DFT results

## Ti3PdAu in I4mm, No. 107
r2SCAN meta-GGA results
shear modulus: 53.7 GPa
Young's modulus: 143 GPa
Poisson ratio: 0.33
density: 8.92 g/cm³
hydrostatic bulk modulus: 140 GPa
universal anisotropy index: 0.78

## BaGaON in Pca21, No. 29
r2SCAN meta-GGA results
shear modulus: 44.1 GPa
Young's modulus: 115 GPa
Poisson ratio: 0.30
density: 6.08 g/cm³
hydrostatic bulk modulus: 92.5 GPa
universal anisotropy index: 0.83

## Cd2Nb2O6F in Fd-3m, No. 227
r2SCAN meta-GGA results
shear modulus: 65 GPa
Young's modulus: 169 GPa

## La12Si5Bi in Immm, No. 71
r2SCAN meta-GGA results
shear modulus: 21.1 GPa
Young's modulus: 54.9 GPa
Poisson ratio: 0.30
density: 6.06 g/cm³
hydrostatic bulk modulus: 45.6 GPa
universal anisotropy index: 0.05

## Ca3Cu2O5 in Immm, No. 71
r2SCAN meta-GGA results
shear modulus: 71.7 GPa
Young's modulus: 182 GPa
Poisson ratio: 0.27
density: 4.49 g/cm³
hydrostatic bulk modulus: 123 GPa
universal anisotropy index: 1.3

## CoNiIr in Imm2
r2SCAN meta-GGA results
shear modulus: 102 GPa
Young's modulus: 268 GPa
Poisson ratio: 0.31
density: 14.2 g/cm³
hydrostatic bulk modulus: 240 GPa
universal anisotropy index: 1.7

## Y12Ni5Al in Immm, No. 71
r2SCAN meta-GGA results
shear modulus: 26.2 GPa
Young's modulus: 68.4 GPa
Poisson ratio: 0.30
density: 5.20 g/cm³
hydrostatic bulk modulus: 58.1 GPa
universal anisotropy index: 0.19

## Sr2RhP in R3m, No. 160
r2SCAN+rVV10 results
shear modulus: 11.3 GPa
Young's modulus: 30.4 GPa
Poisson ratio: 0.35
density: 4.26 g/cm³
hydrostatic bulk modulus: 30.1 GPa
universal anisotropy index: 6.5